TlTaSe3 (Pnma, #62) by r2SCAN+rVV10 → mean atomic volume 25.7 Å3/atom
wurtzite germanium carbide (P63mc, #186), at 1.5 gigapascals by DFT (PBEsol) → mean atomic volume 11.9 Å3/atom